Simulation summary

Calculations on C24H26N4O14Zn (P-1, No. 2) with r2SCAN+rVV10 yield a convex hull distance ΔE_hull of 317 meV/atom, an energy of cohesion of 4.80 eV atom⁻¹ and a density of 1.74 g cm⁻³.